Calculated properties

1. AlZnPdCa (space group R3m, no. 160): r²SCAN free-carrier plasma frequency 5.92 eV, vF,rms 7.83 ×10⁵ m/s, figure of merit ρ0λ 11.9 ×10⁻¹⁶ Ω m², minimum plasma energy ħω_p 3.36 eV, ħω_p (max) 6.85 eV, ρλ product along the best axis 9.27 ×10⁻¹⁶ Ω m²